Simulation summary

According to TM, W2TaN3 (space group R32) has a volume of the unit cell (hexagonal axes) of 187.3 Å³ and a number of atoms in the cell of 18. At the r2SCAN level, Ga7MnSi8O28 (space group P1) shows a unit-cell volume (44 atoms) of 481.4 Å³. According to HSE06, SnInZn (space group P4/nmm) (remark: doubtful: it relaxed to a cell whose proportions differ from the given one's by over 8%) has a unit cell volume of 145.7 Å³, a number of formula units Z of 2 and a volume per atom of 24.29 Å³. According to PBEsol, SnZr4InN4 (space group Cm) has a unit cell volume (20 atoms) of 314.3 Å³.